crystal; space group; theory; result
tetragonal NiAlON; P4/nmm; r2SCAN meta-GGA; "field gradient Vzz (N) -0.58 ×10²¹ V/m²; field gradient's asymmetry (N) 0.00; quadrupole coupling size (N) 0.287 MHz; highest NQR line (N) 0.215 MHz"
C24H28LiN8S4Sm; I-4; r2SCAN+rVV10; "field gradient Vzz (Li) -0.052 ×10²¹ V/m²; field gradient's asymmetry (Li) 0.00; quadrupole coupling size (Li) 0.050 MHz; highest NQR line (Li) 0.025 MHz; field gradient Vzz (S) 19.0 ×10²¹ V/m²; field gradient's asymmetry (S) 0.41"
monoclinic Pb2RuCl8; C2/m; r2SCAN+rVV10; "field gradient Vzz (Pb) -12.7 ×10²¹ V/m²; field gradient's asymmetry (Pb) 0.52; field gradient Vzz (Ru) 10.3 ×10²¹ V/m²; field gradient's asymmetry (Ru) 0.09; quadrupole coupling size (Ru) 114 MHz; highest NQR line (Ru) 34.2 MHz"
monoclinic Ni4CuAl2; P21/m; r2SCAN meta-GGA; "field gradient Vzz (Cu) -0.91 ×10²¹ V/m²; field gradient's asymmetry (Cu) 0.83; quadrupole coupling size (Cu) 4.82 MHz; highest NQR line (Cu) 2.67 MHz"
CsTaTeO6; P312; r2SCAN meta-GGA; "field gradient Vzz (Cs) -11.0 ×10²¹ V/m²; field gradient's asymmetry (Cs) 0.00; quadrupole coupling size (Cs) 0.909 MHz; highest NQR line (Cs) 0.195 MHz; field gradient Vzz (Ta) 10.8 ×10²¹ V/m²; field gradient's asymmetry (Ta) 0.00"
tetragonal LaPd3Ga4; P4/mmm; r2SCAN meta-GGA; "field gradient Vzz (La) 7.50 ×10²¹ V/m²; field gradient's asymmetry (La) 0.00; quadrupole coupling size (La) 37.4 MHz; highest NQR line (La) 8.01 MHz; field gradient Vzz (Ga) -3.22 ×10²¹ V/m²; field gradient's asymmetry (Ga) 0.70"
hexagonal LaCu2Zn3; P6/mmm; r2SCAN meta-GGA; "field gradient Vzz (La) 3.40 ×10²¹ V/m²; field gradient's asymmetry (La) 0.00; quadrupole coupling size (La) 16.9 MHz; highest NQR line (La) 3.63 MHz; field gradient Vzz (Cu) -3.01 ×10²¹ V/m²; field gradient's asymmetry (Cu) 0.00"
stannite Cu2CoSiS4; -; r2SCAN meta-GGA; "field gradient Vzz (Cu) -1.69 ×10²¹ V/m²; field gradient's asymmetry (Cu) 0.08; quadrupole coupling size (Cu) 9.00 MHz; highest NQR line (Cu) 4.51 MHz; field gradient Vzz (Co) 4.96 ×10²¹ V/m²; field gradient's asymmetry (Co) 0.01"
orthorhombic Fe10OF19; Amm2; r2SCAN+U; "field gradient Vzz (O) -4.55 ×10²¹ V/m²; field gradient's asymmetry (O) 0.47; quadrupole coupling size (O) 2.82 MHz; highest NQR line (O) 0.812 MHz"
hexagonal Ni2SbSe2; P63/mmc; r2SCAN+rVV10; "field gradient Vzz (Ni) 0.03 ×10²¹ V/m²; field gradient Vzz (Sb) 16.8 ×10²¹ V/m²; field gradient's asymmetry (Sb) 0.00; quadrupole coupling size (Sb) 220 MHz; highest NQR line (Sb) 66.1 MHz; field gradient Vzz (Se) 1.81 ×10²¹ V/m²"
tetragonal Sc2HfIr5B2; P4/mbm; r2SCAN meta-GGA; "field gradient Vzz (Sc) 0.30 ×10²¹ V/m²; field gradient's asymmetry (Sc) 0.99; quadrupole coupling size (Sc) 1.61 MHz; highest NQR line (Sc) 0.308 MHz; field gradient's asymmetry (Hf) 0.00"
tetragonal MnPd2Au9; P4/mmm; r2SCAN meta-GGA; "field gradient Vzz (Mn) -0.56 ×10²¹ V/m²; field gradient's asymmetry (Mn) 0.00; quadrupole coupling size (Mn) 4.43 MHz; highest NQR line (Mn) 1.33 MHz; field gradient Vzz (Pd) 0.23 ×10²¹ V/m²; field gradient's asymmetry (Pd) 0.00"
orthorhombic Sr5Ti4MoO15; Cmmm; r2SCAN+U; "field gradient Vzz (Mo) 4.09 ×10²¹ V/m²; field gradient's asymmetry (Mo) 0.60; quadrupole coupling size (Mo) 2.18 MHz; highest NQR line (Mo) 0.616 MHz"
tetragonal La2CuZn4Ge3; P-4m2; r2SCAN meta-GGA; "field gradient Vzz (La) -6.36 ×10²¹ V/m²; field gradient's asymmetry (La) 0.67; quadrupole coupling size (La) 31.7 MHz; highest NQR line (La) 6.47 MHz; field gradient Vzz (Cu) -4.32 ×10²¹ V/m²; field gradient's asymmetry (Cu) 0.00"
triclinic CaSc2VO6; P1; r2SCAN+U; "field gradient Vzz (Ca) 3.60 ×10²¹ V/m²; field gradient's asymmetry (Ca) 0.09; quadrupole coupling size (Ca) 3.55 MHz; highest NQR line (Ca) 0.760 MHz; field gradient Vzz (V) 6.70 ×10²¹ V/m²; field gradient's asymmetry (V) 0.03"
triclinic MgMn2Fe2(PO4)4; P1; r2SCAN+U; "field gradient Vzz (Mg) 1.67 ×10²¹ V/m²; field gradient's asymmetry (Mg) 0.11; quadrupole coupling size (Mg) 8.03 MHz; highest NQR line (Mg) 2.40 MHz"